Simulation summary

Q: What does r2SCAN+rVV10 give for AgBi11In20Se48 (space group P1)?
A: The total spin moment per formula unit is 0.00 μB.